Calculated properties

Li4YOsO6 (space group C2)
functional: r2SCAN shifted to the HSE06 gap
n(589 nm, E ⊥ ab): 2.05
refractive index for 589 nm light polarised parallel to the a-axis: 2.09
refractive index at 589 nm for light polarized along b: 2.12

KLa(NH$_2$)$_4$ (space group C2/c)
functional: r2SCAN shifted to the HSE06 gap
RI at 589 nm (vibration direction 50° from a): 1.66
refractive index at 18° from [001] at a wavelength of 589 nm: 1.69
refractive index at 589 nm for light polarized along b: 1.70